CuCd₂InS₄ (space group I4̄, tetragonal); r2SCAN+rVV10; cell volume (Z = 2) 366.4 Å³; volume per atom 22.90 Å³
Si₃GeSn₂ (space group Imm2, orthorhombic); SevenNet-0 (machine-learned potential) (remark: doubtful: it relaxed to a cell whose proportions differ from the given one's by over 8%); cell volume (Z = 2) 301.9 Å³; volume per atom 25.16 Å³